r2SCAN run on Ni3AuP8 (R-3) finished: CIELAB lightness = 79, CIE 1976 a* coordinate = -1, color parameter b* = -3, metric chroma C*ab = 3
r2SCAN run on Ga5Cu3Y2 (P-4m2) finished: absorption cross section per unit volume of a small sphere in water from 400 to 700 nm = 17 μm²/μm³, absorption cross section per unit volume of a small sphere in water from 700 to 1350 nm = 6.6 μm²/μm³
r2SCAN run on GaGeO3 (P-31m) finished: optical dielectric constant calculated with r2SCAN = 3.71
r2SCAN run on InZr2S (R3m) finished: magnitude of e²qQ/h at the S site = 0.087 MHz, highest pure quadrupole resonance frequency of sulfur = 0.043 MHz
LDA run on ZnYBa (P4/mmm) finished: volume per atom = 30 Å3/atom
r²SCAN+rVV10 with HSE06 band edges run on GaZnAgTe3 (Cm), vacant Zn site (VZn) (remark: further charges may be stable) finished: zero-phonon transition energy for electron capture by the q = -1 defect = 0.68 eV, dFC (electron capture, initial charge state -1) = 0.07 eV, vertical emission energy for radiative electron capture by the -1 state = 0.61 eV, PL FWHM (300 K, electron capture, initial charge -1) = 0.14 eV
PET-OMat-S+D3(BJ) (machine-learned potential) run on Zn7S2Se2Te3 (R3m) finished: GH = 25.46 GPa, VRH-averaged elastic modulus E = 66.50 GPa, C11 = 96.73 GPa, C12 = 38.12 GPa, C13 = 33.88 GPa, C33 = 109.1 GPa
r²SCAN+rVV10 run on PtNb8S20 (C2/m) finished: K0 = 42 GPa
LDA run on N (P6_3/mmc), under 0.5 GPa finished: electron band mass = 1.42 m_e
r2SCAN run on CaNiGa4 (Cmcm), (010) surface, ending in half a plane of Ga over Ga finished: specific surface energy = 1.0 J/m^2
r2SCAN run on Sr2Pd4GeBi3 (P-4m2) finished: reflectivity (450 nm) = 30 %, reflectivity (550 nm) = 48 %, reflectivity (633 nm) = 65 %, reflectivity (650 nm) = 66 %
r2SCAN run on Al8Fe4Sc (I4/mmm), (110) surface plane, top layer half a plane of Fe, then 2 Al finished: work function = 4.2 eV